Formula, Symmetry, Functional, Result
Na2W2O7, Cmc21, r2SCAN meta-GGA, volume of the unit cell (44 atoms) 552.6 Å³
CsNa2TaSe4, I-42m, r2SCAN meta-GGA, volume of the unit cell 533.9 Å³; number of formula units Z 2; volume per atom 33.37 Å³
AlScIn2N4, Cmmm, WC, volume of the unit cell 183.1 Å³; number of atoms in the cell 16
Ti2CuGe, #123, r²SCAN+rVV10+SOC, volume of the unit cell (4 atoms) 58.19 Å³; volume per atom 14.55 Å³